DFT results

r2SCAN meta-GGA gives Mg8Ga2Sn in C2/m an interband ε2 (3 eV) of 12 and an interband ε2 (5 eV) of 1.8.
r2SCAN meta-GGA predicts that SnRu3Ti2 in P4/mmm has a states at Fermi level with spin-orbit coupling of 0.21 per eV per atom.
r2SCAN meta-GGA predicts that ZnCo5Nb2B2 in P4/mbm has a net magnetic moment of 0.00 μB per atom.
r2SCAN+U+rVV10 predicts that K4MnCl6 in R-3c has a volume of 27.3 Å³ per atom.
r2SCAN+U predicts that nickel metaphosphate in C2/c has a shear modulus of 47 GPa and a Young's modulus of 118 GPa.
r2SCAN meta-GGA gives interstitial N in Dy2FeN3 in Immm (remark: 4f moments left out) a volume that one added N atom takes up of 9.6 Å³ and a change of the cell's net moment with one N atom added of 1.02 μB.
r2SCAN meta-GGA predicts that ZnRhSc2 in Pmma has a states at the Fermi level per eV per atom of its element (Sc 3d) of 0.63, a states at the Fermi level per eV per atom of its element (Rh 4d) of 0.29 and a states at the Fermi level per eV per atom of its element (Zn 3d) of 0.016.
DFT (PBEsol) predicts that YBa2O3F(100) surface in P4/nmm (8.7 Å thick layer) has a surface energy of 0.61 J/m².
r2SCAN+rVV10 gives Cr(110) on ZrO2(001) (tetragonal zirconia structure) a spacing of 1.63 Å.
HSE06+SOC gives p-type conduction in cotunnite-type lead(II) fluoride a Seebeck coefficient at 900 K (doping 1e+18 per cm³) of 804 μV/K, a Seebeck coefficient at 900 K (doping 1e+19 per cm³) of 606 μV/K, a Seebeck coefficient at 900 K (doping 1e+20 per cm³) of 409 μV/K and a Seebeck coefficient at 900 K (doping 1e+21 per cm³) of 221 μV/K.
r2SCAN with HSE06 band edges gives Y vacancy in La2YRhO6 in P21/c (in the growth that favours it most) (remark: further charges may be stable) a formation energy with Fermi level in mid gap of -1.54 eV.
HSE06+SOC predicts that BeMgSi2As4 in I-4 has a undoped Seebeck coefficient with scattering by density of states (900 K) of -622 μV/K.
HSE06 hybrid DFT predicts that yttrium oxysulfate in I-42m has a theoretical least direct gap of 7.21 eV and a theoretical band gap with spin-orbit coupling of 7.04 eV.
DD-RSH-CAM, as a correction to r2SCAN+rVV10 predicts that AlY3O6(110) surface in Cmc21 has a surface ionisation energy by DD-RSH-CAM of 7.02 eV and a surface electron affinity by DD-RSH-CAM of -0.52 eV.
r2SCAN meta-GGA gives Cu3SrS3 in P63/m a quadrupole coupling size (Cu) of 25.6 MHz, a highest NQR line (Cu) of 13.3 MHz, a field gradient Vzz (S) of -5.77 ×10²¹ V/m², a field gradient's asymmetry (S) of 0.57, a quadrupole coupling size (S) of 9.69 MHz and a highest NQR line (S) of 5.09 MHz.
r2SCAN with the coupling to phonons predicts that Nb2LuB4 in Immm has a Sommerfeld coefficient γ in r2SCAN of 4.72 mJ/(mol K²).